- Mg2Pd3In (R-3m): MACE-MPA-0 (machine-learned potential) volume of the unit cell (hexagonal axes) 336.6 Å³, number of atoms in the cell 18
- YInSe2 (Amm2): HSEsol volume of the unit cell 186.6 Å³, number of atoms in the cell 8
- YAsTe3 (P21/m): r2SCAN+rVV10 volume of the conventional unit cell (10 atoms) 323.5 Å³
- PdCu4 (P42/m): r2SCAN meta-GGA unit cell volume 244.4 Å³, number of formula units Z 4